Simulation summary

MnFeZn [I4mm] by r2SCAN -> imaginary part of the dielectric constant due to interband transitions at 0.5 eV 69, imaginary part of the dielectric constant due to interband transitions at 0.75 eV 38, imaginary part of the dielectric constant due to interband transitions at 1 eV 26, imaginary part of the dielectric constant due to interband transitions at 1.25 eV 23, imaginary part of the dielectric constant due to interband transitions at 1.5 eV 19, imaginary part of the dielectric constant due to interband transitions at 2 eV 15
PbTaSe₂ [P6̄m2] by r2SCAN -> imaginary part of the dielectric constant due to interband transitions at 0.5 eV 14, imaginary part of the dielectric constant due to interband transitions at 0.75 eV 14, imaginary part of the dielectric constant due to interband transitions at 1 eV 7.9, imaginary part of the dielectric constant due to interband transitions at 1.25 eV 4.7, imaginary part of the dielectric constant due to interband transitions at 1.5 eV 18, imaginary part of the dielectric constant due to interband transitions at 2 eV 9.0
MgZrAuIn [Pmmm] by r2SCAN -> imaginary part of the dielectric constant due to interband transitions at 3 eV 13, imaginary part of the dielectric constant due to interband transitions at 5 eV 11
LiBi [P4/mmm] by r2SCAN -> imaginary part of the dielectric constant due to interband transitions at 0.5 eV 31, imaginary part of the dielectric constant due to interband transitions at 0.75 eV 15, imaginary part of the dielectric constant due to interband transitions at 1 eV 4.6, imaginary part of the dielectric constant due to interband transitions at 1.25 eV 2.2, imaginary part of the dielectric constant due to interband transitions at 1.5 eV 1.2, imaginary part of the dielectric constant due to interband transitions at 2 eV 0.56
Mg₄In₃Sn₂ [P1̄] by r2SCAN -> imaginary part of the dielectric constant due to interband transitions at 0.5 eV 190, imaginary part of the dielectric constant due to interband transitions at 0.75 eV 101, imaginary part of the dielectric constant due to interband transitions at 1 eV 61, imaginary part of the dielectric constant due to interband transitions at 1.25 eV 39, imaginary part of the dielectric constant due to interband transitions at 1.5 eV 31, imaginary part of the dielectric constant due to interband transitions at 2 eV 25
ZrZn₂₂ [Fd3̄m] by r2SCAN -> imaginary part of the dielectric constant due to interband transitions at 3 eV 21, imaginary part of the dielectric constant due to interband transitions at 5 eV 3.5
Sc₃Pt₄ [R3̄] by r2SCAN -> imaginary part of the dielectric constant due to interband transitions at 3 eV 13, imaginary part of the dielectric constant due to interband transitions at 5 eV 11
Y₂ScP₃ [P3̄m1] by r2SCAN -> imaginary part of the dielectric constant due to interband transitions at 0.5 eV 0.96, imaginary part of the dielectric constant due to interband transitions at 0.75 eV 0.37, imaginary part of the dielectric constant due to interband transitions at 1 eV 6.4, imaginary part of the dielectric constant due to interband transitions at 1.25 eV 12, imaginary part of the dielectric constant due to interband transitions at 1.5 eV 14, imaginary part of the dielectric constant due to interband transitions at 2 eV 11
La₄Si₂Sb [I4̄2d] by r2SCAN -> imaginary part of the dielectric constant due to interband transitions at 3 eV 13, imaginary part of the dielectric constant due to interband transitions at 5 eV 8.5
Mg₅Ni₂Ga₁₂ [Cmmm] by r2SCAN -> imaginary part of the dielectric constant due to interband transitions at 0.5 eV 108, imaginary part of the dielectric constant due to interband transitions at 0.75 eV 71, imaginary part of the dielectric constant due to interband transitions at 1 eV 67, imaginary part of the dielectric constant due to interband transitions at 1.25 eV 55, imaginary part of the dielectric constant due to interband transitions at 1.5 eV 49, imaginary part of the dielectric constant due to interband transitions at 2 eV 39
BaIr₂Ga₂ [Fddd] by r2SCAN -> imaginary part of the dielectric constant due to interband transitions at 0.5 eV 55, imaginary part of the dielectric constant due to interband transitions at 0.75 eV 37, imaginary part of the dielectric constant due to interband transitions at 1 eV 25, imaginary part of the dielectric constant due to interband transitions at 1.25 eV 20, imaginary part of the dielectric constant due to interband transitions at 1.5 eV 21, imaginary part of the dielectric constant due to interband transitions at 2 eV 17
Sr₂IrAl₃ [P6₃/mmc] by r2SCAN -> imaginary part of the dielectric constant due to interband transitions at 0.5 eV 46, imaginary part of the dielectric constant due to interband transitions at 0.75 eV 22, imaginary part of the dielectric constant due to interband transitions at 1 eV 25, imaginary part of the dielectric constant due to interband transitions at 1.25 eV 18, imaginary part of the dielectric constant due to interband transitions at 1.5 eV 17, imaginary part of the dielectric constant due to interband transitions at 2 eV 16